CrMoF6 (space group R-3) | r²SCAN+U | volume of the unit cell (hexagonal axes) 308.6 Å³ | number of atoms in the cell 24
NbCu4 (space group I4/m) | DFT-r2SCAN | unit cell volume 128.3 Å³ | number of atoms in the cell 10
AuHf (space group P4/nmm) | DFT-PBEsol | unit cell volume 75.82 Å³ | number of atoms in the cell 4
BaSrSb2H2 (space group P1) | DFT-PBEsol | cell volume V 156.8 Å³ | number of formula units Z 1